Q: What does r2SCAN+rVV10 give for orthorhombic ThSe2(001)/rhombohedral RbLaO2(0001)?
A: The separation work is 0.35 J/m² and the shortest nearest-neighbour distance across the interface is 3.47 Å.

Q: What does r2SCAN+rVV10 give for hexagonal MnSb(10-10)/cubic LuMg(100)?
A: The separation work is 2.37 J/m², the shortest nearest-neighbour distance across the interface is 2.85 Å and the Φ(MnSb) − Φ(LuMg) is 1.51 eV.

Q: What does r2SCAN+rVV10 give for cubic CdF2(110)/cubic Cu3NbSe4(110)?
A: The separation work is 0.814 J/m², the shortest nearest-neighbour distance across the interface is 1.88 Å and the interfacial dipole energy is -0.378 eV.

Q: What does r2SCAN+rVV10 give for hexagonal Ta3AlC2(0001)/β-WP2(010)?
A: The separation work is 3.38 J/m², the shortest nearest-neighbour distance across the interface is 2.35 Å and the Φ(Ta3AlC2) − Φ(WP2) is 0.0506 eV.

Q: What does r2SCAN+rVV10 give for cubic TiN(100)/monoclinic HfS3(001) (remark: this method failed a lab check: work of separation)?
A: The separation work is 1.05 J/m².

Task: estimate the r2SCAN+rVV10 result for Pnma Co2Si(100) on Pnma PbCl2(001) (remark: this method failed a lab check: work of separation).
Answer: separation work 1.15 J/m²

Task: estimate the r2SCAN+rVV10 result for orthorhombic K2Se3(010)/cubic BaSe(100).
Answer: separation work 0.394 J/m², shortest nearest-neighbour distance across the interface 3.37 Å and interfacial dipole energy -0.737 eV

Task: estimate the r2SCAN+rVV10 result for Pmn21 Ag3PSe4(110) on P21/c HfO2(10-1).
Answer: separation work 0.59 J/m², shortest nearest-neighbour distance across the interface 2.26 Å and interfacial dipole energy 0.24 eV

Task: estimate the r2SCAN+rVV10 result for zinc-blende BeTe(110)/tetragonal LaOBr(001).
Answer: separation work 0.152 J/m², shortest nearest-neighbour distance across the interface 3.62 Å and interfacial dipole energy -0.0218 eV

Task: estimate the r2SCAN+rVV10 result for bcc Ra(100)/tetragonal WSi2(001).
Answer: separation work 1.54 J/m², shortest nearest-neighbour distance across the interface 3.07 Å and Φ(Ra) − Φ(WSi2) -2.33 eV

Task: estimate the r2SCAN+rVV10 result for Fm-3m Pt(100) on R-3 Mo3Te4(10-11), fit 2.
Answer: separation work 2.04 J/m², shortest nearest-neighbour distance across the interface 2.43 Å and Φ(Pt) − Φ(Mo3Te4) 0.752 eV

Q: What does r2SCAN+rVV10 give for P4/mcc NbTe4(110) on Fm-3m Au(110)?
A: The separation work is 0.862 J/m², the shortest nearest-neighbour distance across the interface is 2.65 Å and the Φ(NbTe4) − Φ(Au) is -1.09 eV.

Task: estimate the r2SCAN+rVV10 result for Rh(111) on a thortveitite-type Sc2Si2O7(111) substrate (remark: this method failed a lab check: a work of adhesion's change between two substrates).
Answer: ideal work of separation (W_sep) 0.990 J/m², W_adh (upper limit 2 × metal surface energy) 0.989 J/m² and equilibrium wetting angle θeq 129 degrees

Q: What does r2SCAN+rVV10 give for α-Ta(110)/tetragonal Ta2B(211)?
A: The separation work is 5.60 J/m², the shortest nearest-neighbour distance across the interface is 2.26 Å and the Φ(Ta) − Φ(Ta2B) is 0.30 eV.

Q: What does r2SCAN+rVV10 give for P-3m1 ZrS2(0001) on F-43m SiC(110), fit 3?
A: The separation work is 0.575 J/m², the shortest nearest-neighbour distance across the interface is 1.87 Å and the interfacial dipole energy is 0.806 eV.

Task: estimate the r2SCAN+rVV10 result for wurtzite-stannite Cu2ZnSiS4(110)/tetragonal MnF2(101).
Answer: separation work 0.41 J/m², shortest nearest-neighbour distance across the interface 2.09 Å and interfacial dipole energy 0.04 eV